{"compound": "FHHgO", "space_group": "#19", "method": "r2SCAN+rVV10", "cell volume V [Å³]": 198.2, "number of atoms in the cell": 16}
{"compound": "CaPd2As", "space_group": "Pnma", "method": "DFT-r2SCAN", "cell volume V (Z = 4) [Å³]": 296.3}
{"compound": "Zr2AuZn3 intermetallic", "space_group": "#69", "method": "DFT-r2SCAN", "cell volume V (Z = 8) [Å³]": 836.2}
{"compound": "CdZn3Te4", "space_group": "Pmm2", "method": "DFT-r2SCAN", "cell volume V [Å³]": 241.0, "number of formula units Z": 1}